Calculated properties

crystal & symmetry & observed & method & remark & result \\
\hline
VTa$_2$B$_6$ & P6/mmm & - & r²SCAN & - & E_above_hull 43 meV/atom; cohesive energy 7.13 eV/atom; DOS at E$_F$ 0.29 per eV per atom; band value of the electronic specific heat coefficient 6.21 mJ/(mol K²); D$_{calc}$ 10.02 g cm⁻³; ΔH$_f$ (incl. SOC) -0.712 eV/atom \\
Zr5FeBi3 & P-62m & - & r²SCAN & - & E_above_hull 3 meV/atom; cohesive energy 4.85 eV/atom; DOS at E$_F$ 0.52 per eV per atom; band value of the electronic specific heat coefficient 10.98 mJ/(mol K²); D$_{calc}$ 9.54 g cm⁻³; ΔH$_f$ (incl. SOC) -0.376 eV/atom \\
YSc2Ru & Immm & - & r²SCAN & - & E_above_hull 76 meV/atom; cohesive energy 4.92 eV/atom; DOS at E$_F$ 0.90 per eV per atom; band value of the electronic specific heat coefficient 8.48 mJ/(mol K²); D$_{calc}$ 5.19 g cm⁻³ \\
PtNi$_8$B$_2$ & C2/m & - & r²SCAN & - & E_above_hull 98 meV/atom; cohesive energy 5.13 eV/atom; DOS at E$_F$ 0.79 per eV per atom; band value of the electronic specific heat coefficient 20.6 mJ/(mol K²); D$_{calc}$ 10.11 g cm⁻³; ΔH$_f$ (incl. SOC) -0.108 eV/atom \\
AlZnRh$_4$Sc$_2$ & P4/mmm & - & r²SCAN & - & E_above_hull 0.0 meV/atom; cohesive energy 5.36 eV/atom; DOS at E$_F$ 0.32 per eV per atom; band value of the electronic specific heat coefficient 6.08 mJ/(mol K²); D$_{calc}$ 8.34 g cm⁻³ \\
ZnIrCa & C2/m & - & r²SCAN & - & E_above_hull 58 meV/atom; cohesive energy 4.01 eV/atom; DOS at E$_F$ 0.20 per eV per atom; band value of the electronic specific heat coefficient 1.41 mJ/(mol K²); D$_{calc}$ 8.01 g cm⁻³; ΔH$_f$ (incl. SOC) -0.431 eV/atom \\
In$_4$Pd$_3$Rh & P4/mmm & - & r²SCAN & - & E_above_hull 13 meV/atom; cohesive energy 3.96 eV/atom; DOS at E$_F$ 0.36 per eV per atom; band value of the electronic specific heat coefficient 6.80 mJ/(mol K²); D$_{calc}$ 10.64 g cm⁻³ \\
Sc4Ta2Ga3N3 & C2/c & - & r²SCAN & - & E_above_hull 114 meV/atom; cohesive energy 5.80 eV/atom; DOS at E$_F$ 0.23 per eV per atom; band value of the electronic specific heat coefficient 6.5 mJ/(mol K²); D$_{calc}$ 7.34 g cm⁻³; ΔH$_f$ (incl. SOC) -1.220 eV/atom \\
Tb$_4$Sb$_3$ & I-43d & - & r²SCAN+rVV10 & 4f levels left out & E_above_hull 31 meV/atom; DOS at E$_F$ 0.92 per eV per atom; band value of the electronic specific heat coefficient 15.26 mJ/(mol K²); D$_{calc}$ 8.65 g cm⁻³; ΔH$_f$ (incl. SOC) -1.221 eV/atom \\
Ga$_9$Co$_3$Sc$_2$ & C2/c & - & r²SCAN & - & E_above_hull 0.0 meV/atom; cohesive energy 3.84 eV/atom; DOS at E$_F$ 0.39 per eV per atom; band value of the electronic specific heat coefficient 12.9 mJ/(mol K²); D$_{calc}$ 7.28 g cm⁻³ \\
La$_2$Ge$_9$ & Pmmn & - & r²SCAN & - & E_above_hull 73 meV/atom; cohesive energy 4.23 eV/atom; DOS at E$_F$ 0.30 per eV per atom; band value of the electronic specific heat coefficient 7.8 mJ/(mol K²); D$_{calc}$ 6.28 g cm⁻³ \\
Ca2MgIr2 & Immm & - & r²SCAN & - & E_above_hull 15 meV/atom; cohesive energy 4.45 eV/atom; DOS at E$_F$ 0.51 per eV per atom; band value of the electronic specific heat coefficient 5.95 mJ/(mol K²); D$_{calc}$ 7.57 g cm⁻³; ΔH$_f$ (incl. SOC) -0.417 eV/atom \\
PaCr$_2$Na$_3$Se$_6$ & C2/m & - & r²SCAN & - & E_above_hull 28 meV/atom; cohesive energy 3.91 eV/atom; DOS at E$_F$ 0.26 per eV per atom; band value of the electronic specific heat coefficient 7.4 mJ/(mol K²); D$_{calc}$ 5.29 g cm⁻³; ΔH$_f$ (incl. SOC) -1.269 eV/atom \\
LaRuIn & C2/m & - & r²SCAN & - & E_above_hull 9 meV/atom; cohesive energy 4.69 eV/atom; DOS at E$_F$ 0.63 per eV per atom; band value of the electronic specific heat coefficient 4.47 mJ/(mol K²); D$_{calc}$ 8.22 g cm⁻³ \\
ThAs & Pm-3m & - & r²SCAN & - & E_above_hull 354 meV/atom; cohesive energy 5.65 eV/atom; DOS at E$_F$ 0.51 per eV per atom; band value of the electronic specific heat coefficient 2.40 mJ/(mol K²); D$_{calc}$ 10.41 g cm⁻³; ΔH$_f$ (incl. SOC) -1.239 eV/atom \\
Bi$_2$LaF$_{11}$ & Ibam & - & r²SCAN & - & E_above_hull 51 meV/atom; cohesive energy 4.11 eV/atom; DOS at E$_F$ 0.08 per eV per atom; band value of the electronic specific heat coefficient 2.7 mJ/(mol K²); D$_{calc}$ 5.27 g cm⁻³; ΔH$_f$ (incl. SOC) -2.732 eV/atom \\
NiGeAs$_4$ & P2$_1$/c & - & r²SCAN & - & E_above_hull 97 meV/atom; cohesive energy 3.41 eV/atom; DOS at E$_F$ 0.25 per eV per atom; band value of the electronic specific heat coefficient 3.54 mJ/(mol K²); D$_{calc}$ 6.63 g cm⁻³ \\
Ir$_2$BaAsP & I4mm & - & r²SCAN & - & E_above_hull 6 meV/atom; cohesive energy 5.38 eV/atom; DOS at E$_F$ 0.52 per eV per atom; band value of the electronic specific heat coefficient 6.15 mJ/(mol K²); D$_{calc}$ 10.04 g cm⁻³; ΔH$_f$ (incl. SOC) -0.853 eV/atom \\
ZnCuPtTa & F-43m & - & r²SCAN & - & E_above_hull 64 meV/atom; cohesive energy 5.09 eV/atom; DOS at E$_F$ 0.27 per eV per atom; band value of the electronic specific heat coefficient 2.56 mJ/(mol K²); D$_{calc}$ 14.31 g cm⁻³; ΔH$_f$ (incl. SOC) -0.344 eV/atom \\
SrLa3Cu4O10 & Pm & - & r²SCAN & - & E_above_hull 6 meV/atom; cohesive energy 5.46 eV/atom; DOS at E$_F$ 0.10 per eV per atom; band value of the electronic specific heat coefficient 4.1 mJ/(mol K²); D$_{calc}$ 6.86 g cm⁻³ \\
RhCu14Zn & Amm2 & - & r²SCAN & - & E_above_hull 28 meV/atom; cohesive energy 3.87 eV/atom; DOS at E$_F$ 0.36 per eV per atom; band value of the electronic specific heat coefficient 13.6 mJ/(mol K²); D$_{calc}$ 9.35 g cm⁻³ \\
SrMg3Ni & Pm-3m & - & r²SCAN & - & E_above_hull 82 meV/atom; cohesive energy 2.36 eV/atom; DOS at E$_F$ 0.49 per eV per atom; band value of the electronic specific heat coefficient 5.75 mJ/(mol K²); D$_{calc}$ 2.95 g cm⁻³ \\
AlRu$_6$Si$_5$ & Immm & - & r²SCAN & - & E_above_hull 0.0 meV/atom; cohesive energy 6.10 eV/atom; DOS at E$_F$ 0.16 per eV per atom; band value of the electronic specific heat coefficient 4.4 mJ/(mol K²); D$_{calc}$ 8.61 g cm⁻³ \\
BiPd$_9$Sc$_2$ & P4/mmm & - & r²SCAN & - & E_above_hull 0.0 meV/atom; cohesive energy 4.60 eV/atom; DOS at E$_F$ 0.19 per eV per atom; band value of the electronic specific heat coefficient 5.4 mJ/(mol K²); D$_{calc}$ 10.75 g cm⁻³; ΔH$_f$ (incl. SOC) -0.647 eV/atom \\
CuZr$_4$Sc & P4/mmm & - & r²SCAN & - & E_above_hull 67 meV/atom; cohesive energy 5.14 eV/atom; DOS at E$_F$ 0.99 per eV per atom; band value of the electronic specific heat coefficient 13.92 mJ/(mol K²); D$_{calc}$ 6.07 g cm⁻³ \\
MnPd7 & Cmmm & - & r²SCAN & - & E_above_hull 3 meV/atom; cohesive energy 4.18 eV/atom; DOS at E$_F$ 0.88 per eV per atom; band value of the electronic specific heat coefficient 16.56 mJ/(mol K²); D$_{calc}$ 11.12 g cm⁻³ \\
1T'-WTe$_2$ & P2$_1$/m & WTe2 (Pmn21): formation enthalpy = -38 kJ/mol, or -0.131 eV/atom (single crystal, 298.15 K, fluorine combustion calorimetry); WTe2 (orthorhombic, Pmn21): density = 9.49 g/cm³ & r²SCAN+rVV10 & - & E_above_hull 0.0 meV/atom; cohesive energy 4.58 eV/atom; DOS at E$_F$ 0.13 per eV per atom; band value of the electronic specific heat coefficient 0.93 mJ/(mol K²); D$_{calc}$ 9.23 g cm⁻³; ΔH$_f$ (incl. SOC) -0.097 eV/atom \\
Hf2TaSn & P4/mmm & - & r²SCAN & - & E_above_hull 58 meV/atom; cohesive energy 6.22 eV/atom; DOS at E$_F$ 0.55 per eV per atom; band value of the electronic specific heat coefficient 5.20 mJ/(mol K²); D$_{calc}$ 13.21 g cm⁻³; ΔH$_f$ (incl. SOC) -0.235 eV/atom \\
BaLaAg2 & P21/m & - & r²SCAN & - & E_above_hull 48 meV/atom; cohesive energy 3.15 eV/atom; DOS at E$_F$ 0.92 per eV per atom; band value of the electronic specific heat coefficient 8.64 mJ/(mol K²); D$_{calc}$ 6.44 g cm⁻³ \\
VCrGeC & P-3m1 & - & r²SCAN & - & E_above_hull 18 meV/atom; cohesive energy 5.21 eV/atom; DOS at E$_F$ 0.51 per eV per atom; band value of the electronic specific heat coefficient 4.84 mJ/(mol K²); D$_{calc}$ 6.55 g cm⁻³ \\
Ga$_6$IrRh$_5$ & Immm & - & r²SCAN & - & E_above_hull 0.0 meV/atom; cohesive energy 4.96 eV/atom; DOS at E$_F$ 0.36 per eV per atom; band value of the electronic specific heat coefficient 10.2 mJ/(mol K²); D$_{calc}$ 11.46 g cm⁻³; ΔH$_f$ (incl. SOC) -0.674 eV/atom \\
Co$_2$Fe$_3$Y & P6/mmm & - & r²SCAN & - & E_above_hull 70 meV/atom; cohesive energy 4.68 eV/atom; DOS at E$_F$ 0.57 per eV per atom; band value of the electronic specific heat coefficient 8.04 mJ/(mol K²); D$_{calc}$ 7.14 g cm⁻³ \\